indium gallium aluminum nitride InGa$_{4}$AlN$_{6}$ [No. 156] by PET-OMAD-S (machine-learned potential) → lowest zone-centre optic mode frequency (negative when imaginary) 61.94 cm^-1
CsAuHgTe2 [Cmme] by r2SCAN → lowest zone-centre optic mode frequency (negative when imaginary) 20.49 cm^-1
silver potassium hydride AgKH$_{2}$ [No. 160] by r²SCAN+D4 → lowest zone-centre optic mode frequency (negative when imaginary) -497.5 cm^-1, ε$_{∞}$ (isotropic average) 5.234, zero-frequency electronic refractive index (directional average) 2.288
Ca-Cu-Ag compound Ca$_{10}$CuAg [No. 139], +1.2% (110) biaxial strain by r2SCAN → lowest zone-centre optic mode frequency (negative when imaginary) 47.65 cm^-1
Rh$_{2}$SrB$_{2}$N [No. 139] by optB88-vdW → lowest zone-centre optic mode frequency (negative when imaginary) 124.7 cm^-1
Ti$_{3}$S$_{3}$Se$_{2}$Te [No. 146] by rVV10 → lowest zone-centre optic mode frequency (negative when imaginary) 94.34 cm^-1
Pb-Sn compound Pb$_{7}$Sn$_{3}$ [No. 12], +2% (001) biaxial strain by PBEsol → lowest zone-centre optic mode frequency (negative when imaginary) 22.16 cm^-1
MnP-type PdSi [No. 62], -2.4% (100) biaxial strain by PBEsol → lowest zone-centre optic mode frequency (negative when imaginary) 96.83 cm^-1
Zr-Mo-Cu compound Zr$_{2}$MoCu [No. 123], lattice fixed to that of Zr$_{2}$MoAu by PBEsol → lowest zone-centre optic mode frequency (negative when imaginary) 93.04 cm^-1
cesium silver lead fluoride CsAgPbF$_{6}$ [No. 149] by SevenNet-l3i5 (machine-learned potential) → lowest zone-centre optic mode frequency (negative when imaginary) 31.69 cm^-1
Al$_{3}$B$_{2}$As$_{5}$ [No. 44], +3% (100) biaxial strain by HSE06 → lowest zone-centre optic mode frequency (negative when imaginary) 84.07 cm^-1
La6LuScO2 [Fm-3m], -0.5% biaxial strain in the (001) plane by r2SCAN → lowest zone-centre optic mode frequency (negative when imaginary) 42.27 cm^-1
γ-GaSe [No. 160], -0.8% [11$\bar{2}$0] uniaxial strain by HSE06+D3 → lowest zone-centre optic mode frequency (negative when imaginary) 57.55 cm^-1
indium gallium arsenide In$_{5}$Ga$_{2}$As$_{7}$ [No. 160] by PET-OMAD-S (machine-learned potential) → lowest zone-centre optic mode frequency (negative when imaginary) 24.65 cm^-1, isotropic average of the lattice thermal conductivity tensor at room temperature 11.32 W/(m K), lattice thermal conductivity perpendicular to the c axis at room temperature 11.88 W/(m K), κ$_{L}$ along the c axis at room temperature 10.19 W/(m K), directionally averaged lattice thermal conductivity at room temperature without isotope scattering 11.36 W/(m K)
In$_{2}$BP$_{2}$Sb [No. 156] by PET-OMat-S (machine-learned potential) → lowest zone-centre optic mode frequency (negative when imaginary) 39.59 cm^-1
cesium rubidium gold fluoride CsRbAuF$_{6}$ [No. 8], +2% (010) biaxial strain by PBEsol → lowest zone-centre optic mode frequency (negative when imaginary) 49.16 cm^-1